First-principles data

When the In0.3125Ga0.6875P0.875Sb0.125/Al0.875Ga0.125As0.75P0.25 interface, (001) orientation, at the in-plane lattice constant of GaAs is calculated with HSE06 + SOC, the conduction band offset ΔEc (positive if lower in In0.3125Ga0.6875P0.875Sb0.125) is -0.144 eV, the valence band offset ΔEv (positive if lower in Al0.875Ga0.125As0.75P0.25) is 0.463 eV, the calculated Eg(In0.3125Ga0.6875P0.875Sb0.125) is 1.612 eV and the calculated Eg(Al0.875Ga0.125As0.75P0.25) is 1.932 eV. When the U-Np-Mn-Fe compound UNpMnFe (space group #216) is calculated with r2SCAN, the net spin moment is 0.00 μB per atom. We ran r2SCAN on Zr2Rh4Pd2B (space group I4/mmm) and found that its mean interband ε″ (800–2500 nm) is 19. We ran r2SCAN+rVV10 on Bi3S4 (space group R-3m) and found that its L* is 69, its color coordinate a* is -3, its CIE b* is -11 and its CIELAB chroma C* is 12. When luzonite Ga3AlAs4 (space group P-43m) is calculated with r2SCAN, the temperature coefficient of the band gap at 300 K is -0.41 meV/K, the zero-point renormalization of the band gap is -74 meV, the vibrational correction to the energy gap at 300 K including zero-point motion is -153 meV, the change in band gap from 0 to 300 K is -79 meV and the directionally averaged high-frequency permittivity is 10.60. We ran r2SCAN on the rubidium potassium lithium hydride RbK2LiH4 (space group #63) and found that its minimum lithium–hydrogen bond distance d_min is 1.86 Å, its minimum potassium–hydrogen bond distance d_min is 2.67 Å and its minimum rubidium–hydrogen bond distance d_min is 3.03 Å. When C11H11FN2O (space group P21) is calculated with r2SCAN+rVV10, the Vzz(O) is 16.2 ×10²¹ V/m², the asymmetry parameter of the electric field gradient at O is 0.92, the O quadrupolar coupling magnitude is 10.0 MHz, the highest NQR transition frequency for O is 2.68 MHz, the Vzz(F) is 27.3 ×10²¹ V/m² and the asymmetry parameter of the electric field gradient at F is 0.17. We ran r2SCAN on Ca8P5Br (space group #82) and found that its hull distance is 0.0 meV/atom, its atomization energy per atom is 3.96 eV/atom and its density ρ is 2.72 g/cm^3. We ran r2SCAN on Nb3FeN (space group Cmcm) and found that its formation energy per atom is -0.56 eV/atom. We ran r2SCAN on Ti3NiIr2In2Al (space group Amm2) (remark: metallic, and in good metals electrons carry most of the heat) and found that its K/G is 2.04, its longitudinal wave speed cL is 5.30 km/s, its transverse sound velocity is 2.88 km/s, its mean acoustic wave velocity is 3.22 km/s, its characteristic Debye temperature Θ is 381 K and its minimum lattice thermal conductivity κ_min is 0.97 W m-1 K-1. We ran r2SCAN with HSE06 band edges on Zn_Li in lithium platinum hydride Li2PtH6 (space group #225) (at the chemical potentials of the host's decomposition phases) and found that its formation energy (charge +1, Fermi level at VBM) is -0.93 eV, its formation energy (charge 0, Fermi level at VBM) is 2.93 eV and its formation energy (charge -1, Fermi level at VBM) is 7.05 eV. We ran r2SCAN+rVV10 on GeO (space group #57) (remark: has imaginary modes; without LO-TO splitting) and found that its ω_max(Γ) is 569 cm^-1. We ran r2SCAN+rVV10 on ordered BiTe0.5Se2.5 (space group #6) and found that its V/N is 26.4 Å3/atom. We ran r2SCAN on a (2 1 1) slab of Re-Be compound Re2Be (space group #140) and found that its work function is 4.94 eV. We ran PBEsol+DMFT on the Co-Pd-Ni compound Co3Pd4Ni (space group #25) and found that its long-time d-shell moment in the paramagnet (maximum over sites) is 1.747 μ_B and its maximum equal-time d-shell moment is 1.940 μ_B. When Y6Bi3SbSe2 (space group C2/m) is calculated with r2SCAN+rVV10, the hyperbolic window width is 0.00 eV and the mean interband ε″ (800–2500 nm) is 3.0. When the calcium platinum silicide Ca2Pt3Si (space group #166) is calculated with r2SCAN, the resistivity × MFP, worst axis is 19.4 ×10⁻¹⁶ Ω m². We ran r2SCAN with HSE06 band edges on O_As in chalcopyrite MgGeAs2 and found that its number of unpaired electrons in the +1 charge state is 0.00, its number of unpaired electrons in the 0 charge state is 1 and its number of unpaired electrons in the -1 charge state is 0.00. We ran r2SCAN on ordered Hf0.5Ti0.5 (space group #63) and found that its G-modulus is 60.3 GPa, its E-modulus is 153 GPa, its Poisson's ratio (μ) is 0.27, its density ρ is 9.47 g/cm^3, its hydrostatic bulk modulus is 109 GPa and its universal elastic anisotropy index is 0.22. When the calcium palladium phosphide Ca2Pd3P4 (space group #139) is calculated with r2SCAN, the resistivity × MFP, worst axis is 113 ×10⁻¹⁶ Ω m². We ran HSE06 on MoO2(TeO3) (space group #9) and found that its calculated Eg^dir is 3.28 eV, its bandgap calculated with spin–orbit coupling (SOC) is 3.22 eV and its calculated smallest same-k valence-to-conduction gap with SOC is 3.28 eV. We ran HSE06 on KMg4SbBi2 (space group P4/mmm) (+2.4% uniaxial strain along [001], other dimensions held) (remark: without LO-TO splitting) and found that its ω_max(Γ) is 267 cm^-1. We ran r2SCAN+rVV10 with HSE06 band edges on Br_Se in TeSe5 (space group #5) (4c site (0.11, 0.61, 0.34), most favorable growth conditions for this defect) and found that its formation energy with the Fermi level at midgap is 1.63 eV. When p-type conduction in CaGe(BO3)2 (space group #148) is calculated with HSE06 + SOC, the Seebeck coefficient at 900 K and a carrier concentration of 1e+18 cm⁻³ is 904 μV K⁻¹, the Seebeck coefficient at 900 K and a carrier concentration of 1e+19 cm⁻³ is 705 μV K⁻¹, the Seebeck coefficient at 900 K and a carrier concentration of 1e+20 cm⁻³ is 507 μV K⁻¹ and the Seebeck coefficient at 900 K and a carrier concentration of 1e+21 cm⁻³ is 309 μV K⁻¹. When RbCuMnSe2 (space group I-4m2) is calculated with r2SCAN, the energy gain ΔE of the lowest spin order identified, collinear or noncollinear, vs. the candidate's own order is 0.0 meV per magnetic atom, the energy lowering due to spin noncollinearity with the structure frozen is 0.0 meV per magnetic atom, the noncollinear stabilization energy relative to the most stable collinear configuration is 0.0 meV per magnetic atom, the noncoplanar stabilization energy relative to the most stable coplanar or collinear spin configuration is 0.0 meV per magnetic atom, the ΔE = E(FM) − E(lowest order, noncollinear included) is 123 meV per magnetic atom and the net magnetization μ₀M with unconstrained spin directions is 0.00 T. We ran r2SCAN on RhRu (space group Pm-3m) and found that its V/N is 14.4 Å3/atom. We ran r2SCAN on the titanium antimonide TiSb2 (space group #62) and found that its free-carrier plasma energy without interband screening is 1.81 eV, its smallest eigenvalue of the unscreened plasma frequency tensor is 1.42 eV, its lowest plasmon energy is 17.00 eV, its solar absorptance of an opaque sample is 43 %, its daylight transmittance of a 10 nm film is 13 % and its hyperbolic window width is 0.00 eV. When the Co-Cu compound CoCu (space group #164) is calculated with PET-OMat-S (machine-learned potential), the min. optical phonon freq. at Γ (imag. as negative) is 60.82 cm^-1. We ran LDA on the cesium barium mercury antimonide CsBaHgSb (space group #216) and found that its V/N is 35.9 Å3/atom. When the V-Co-Al compound VCoAl5 (space group #123) is calculated with r2SCAN, the imaginary part of the interband dielectric function at 3 eV is 18 and the imaginary part of the interband dielectric function at 5 eV is 14. When the lithium tantalum oxide Li3TaO4 (space group #13) is calculated with r2SCAN, the O a-axis RMS displacement at 298 K is 0.078 Å, the root mean square displacement (RMSD) of O along the crystallographic b axis at 298 K is 0.080 Å and the root mean square atomic displacement (O, ∥ c, 298 K) is 0.077 Å. When Cu2AuPS4 (space group #121) is calculated with r2SCAN, the ordinary index of refraction no (E ⊥ c) is 3.165 and the refractive index for light polarized along the c axis is 3.017.